DFT results

Task: estimate the DFT (r2SCAN) result for orthorhombic Ti6Nb5Pt (Immm).
Answer: worst-axis resistivity scaling figure of merit ρ0 × λ 11.3 ×10⁻¹⁶ Ω m²

Q: What does r²SCAN+rVV10 give for triclinic C8H5NO2 (P-1)?
A: The elastic modulus c45 is 4.6 GPa, the elastic modulus c46 is -4.9 GPa and the elastic modulus c56 is -1.5 GPa.